{"formula": "Th4GeSi", "sg": "I422, tetragonal", "case": "spin-orbit: if heavy", "xc": "Eliashberg theory (on r²SCAN's linear response, with PBEsol's spin-orbit correction)", "T_c from the isotropic Eliashberg equations using r2SCAN with any SOC correction applied [K]": 0.0, "anisotropic Eliashberg T_c (r2SCAN, with any spin-orbit correction) [K]": 0.0, "electron-phonon coupling strength from r²SCAN with any correction for spin-orbit interaction": 0.36, "ω_log (r2SCAN, with any SOC correction) [meV]": 10.5, "r2SCAN electronic specific heat coefficient γ, including any spin-orbit correction [mJ/(mol K²)]": 12.15, "twice the first moment of the Eliashberg function α²F(ω) [meV²]": 64}